DFT results

With r²SCAN, we obtain for the random-alloy phase of Ti2In0.5Ga0.5N (space group #194) a mixing energy per atom (ΔE_mix) of 10.7 meV per atom, a mixing enthalpy interaction parameter of 0.171 eV per shared site, a theoretical density of 6.17 g/cm^3 and a (V − V_Vegard)/V_Vegard of 0.1 %.
Calculations on the random-alloy phase of GexPb1−xSe (x = 0.625) (space group #62) with r2SCAN+rVV10 yield a mixing energy per atom (ΔE_mix) of 24.9 meV per atom, a mixing enthalpy interaction parameter of 0.213 eV per shared site, a theoretical density of 6.51 g/cm^3 and a (V − V_Vegard)/V_Vegard of 0.6 %.
Calculations on the random-alloy phase of LaVxCr1−xO3 (x = 0.25) (space group #62) with r2SCAN+U yield a mixing energy per atom (ΔE_mix) of 1.3 meV per atom, a mixing enthalpy interaction parameter of 0.034 eV per shared site, a net spin magnetic moment per atom of 0.00 μB/atom, a theoretical density of 6.67 g/cm^3 and a (V − V_Vegard)/V_Vegard of 0.1 %.
Calculations on the random-alloy phase of BeTe1−xSex (x = 0.631) (space group #216) with r²SCAN yield a mixing energy per atom (ΔE_mix) of 33.6 meV per atom, a mixing enthalpy interaction parameter of 0.289 eV per shared site, a theoretical density of 4.60 g/cm^3 and a (V − V_Vegard)/V_Vegard of 0.2 %.
Calculations on the random-alloy phase of TaxNb1−xTe2 (x = 0.762) (space group #12) with r2SCAN+rVV10 yield a mixing energy per atom (ΔE_mix) of -1.1 meV per atom, a mixing enthalpy interaction parameter of -0.019 eV per shared site, a theoretical density of 8.61 g/cm^3 and a (V − V_Vegard)/V_Vegard of 0.1 %.